r2SCAN run on Y3GaS2 (yttrium gallium sulfide) (space group Immm, No. 71) finished: second-order elastic constant C44 = 41.8 GPa, second-order elastic constant C55 = 86.6 GPa, second-order elastic constant C66 = 39.3 GPa
r2SCAN shifted to the HSE06 gap run on K6NpO6 (space group R-3) finished: ordinary refractive index at 589 nm = 1.75, refractive index n in the crystallographic c direction at λ = 589 nm = 1.76
r2SCAN run on Ce2IrGe (cerium iridium germanide) (space group P2_1/m, No. 11) (remark: doubtful: it includes the strain energy of another functional's geometry) finished: ΔHf = -0.9 eV per atom
r2SCAN+U shifted to the HSE06 gap run on MnSb2O4 (space group P42/mbc) finished: ordinary refractive index at 589 nm = 2.13, refractive index n in the crystallographic c direction at λ = 589 nm = 2.18
r2SCAN + SOC run on BaYAgTe3 (space group Cmcm) (remark: The undoped crystal's own electrons and holes change the coefficient by 10 μV/K or more up to 10¹⁸ per cm³ at 900 K, and the second set's often at heavier doping and lower temperature too. Those values hang on the gap, and on giving electrons and holes the same relaxation time. r2SCAN usually makes a gap too narrow. HSE06 gives these bands a gap of 1.09 eV) finished: intrinsic conductivity per unit relaxation time (σ/τ) at T = 600 K = 0.0011 ×10¹⁸ per Ω m s, intrinsic conductivity per unit relaxation time (σ/τ) at T = 900 K = 0.030 ×10¹⁸ per Ω m s
r2SCAN run on Sr2AuGe (strontium gold germanide) (space group P4/mmm, No. 123) finished: worst-axis ρ0λ = 27.5 ×10⁻¹⁶ Ω m²
r2SCAN+rVV10 run on Na2MgUTe4 (sodium magnesium uranium telluride) (space group P2/m, No. 10) finished: NN Mg–Te separation = 3.00 Å, NN U–Te separation = 3.04 Å, NN Na–Te separation = 3.17 Å
r2SCAN+rVV10 run on ordered CdAs0.25P0.75 (space group P2_1, No. 4), (100) slab finished: surface energy σ = 0.7 J/m^2
r2SCAN run on AgGa5Se4S4 (space group P-42m, No. 111), 600 K finished: upper cut-off frequency enclosing 50% of the integrated spectral thermal conductivity κ(ω) for 100 nm grains = 50 cm^-1, upper cut-off frequency enclosing 90% of the integrated spectral thermal conductivity κ(ω) for 100 nm grains = 113 cm^-1
r2SCAN run on Na4SnS4 (sodium tin sulfide) (space group P-42_1c, No. 114), (210) slab (remark: perhaps lowered by a distortion) finished: surface energy σ = 0.4 J/m^2
r2SCAN, against HSE06's band edges run on MgSiO3 (space group Pbcn, No. 60), interstitial Ge atom (Ge_i) finished: donor ionization energy = 2.77 eV, acceptor level above the VBM = 5.21 eV, ionisation energy of the defect's deepest level with respect to the closer band edge = 2.77 eV
HSE06 run on ZnSnP14 (zinc tin phosphide) (space group Pnma, No. 62) finished: cell length a = 12.99 Å, b = 9.793 Å, unit cell dimension c = 10.69 Å, mass density = 3.017 g cm⁻³, average nearest-neighbor distance ⟨dNN⟩ = 2.237 Å, minimum distance from Zn to its nearest neighbors = 2.439 Å
r2SCAN run on RbCr4TiSe8 (rubidium chromium titanium selenide) (space group C2/m, No. 12) finished: ΔHf = -1.0 eV per atom
r2SCAN run on ZrMoN (zirconium molybdenum nitride) (space group P4/nmm, No. 129) finished: cell length a = 3.214 Å, unit cell dimension c = 7.819 Å, mass density = 8.275 g cm⁻³, average nearest-neighbor distance ⟨dNN⟩ = 2.227 Å, minimum interatomic distance = 2.201 Å
r2SCAN run on BaPtGaAl2 intermetallic (space group I4mm, No. 107) finished: worst-axis ρ0λ = 20.8 ×10⁻¹⁶ Ω m²
r2SCAN run on Ta4AlC2As (space group P-6m2, No. 187) finished: mean ε2 over 800–2500 nm (interband only, no Drude term) = 31
PBEsol run on In2Al2NAs3 (space group P3m1, No. 156) finished: lowest ω_opt(Γ) (< 0 if imaginary) = 40.20 cm^-1
r2SCAN run on ZnSn(SO4)2 (space group R-3) finished: in-plane electron effective mass m*ab = 0.94 mₑ, conduction-band effective mass along c = 1.5 mₑ
r2SCAN run on ScVCo2Sb2 (scandium vanadium cobalt antimonide) (space group Pmn2_1, No. 31) finished: magnetic moment per atom = 0.0 Bohr magnetons per atom
r2SCAN run on ScPd intermetallic (space group Pm-3m, No. 221), (110) slab finished: vacuum work function = 3.6 eV
r2SCAN+U+rVV10 run on Fr4MnSb2Cl12 (space group R-3m) finished: energy separation to the next valence band of the same spin = 0.22 eV
PBEsol run on KAg2PCl6 (space group R3, No. 146), +3% (0001) biaxial strain finished: ΔE vs. the undeformed cell = 2.602 meV per atom, avg. in-plane stress (+ = tension) = 0.471 GPa
rev-vdW-DF2 run on ZrS2 (space group R-3m) finished: lowest ω_opt(Γ) (< 0 if imaginary) = 148.8 cm^-1
HSE06 run on NdBO3 (space group Pnma, No. 62) finished: electronic contribution to the dielectric constant = 3.40, optical refractive index = 1.84, optical birefringence = 0.093, reflectivity below the band gap = 0.088, electronic part of the polarisability (αel) = 6.23 Å³ per formula unit; vs expt.: refractive index 1.903 (at 589 nm, greatest principal value)